## MgZnF4 in I41md
GGA-PBE results
remark: doubtful
hole mass (harmonic mean over directions): 2.994 m_e

## tetragonal K₂LaF₅ in P4/mmm, tetragonal
r2SCAN+rVV10 results
magnetic moment: 0.00 μB/atom